Computed values

With r2SCAN+rVV10, we obtain for FeInIrS5 (C2/m) a volume of the conventional unit cell (96 atoms) of 1860 Å³ and a volume per atom of 19.37 Å³.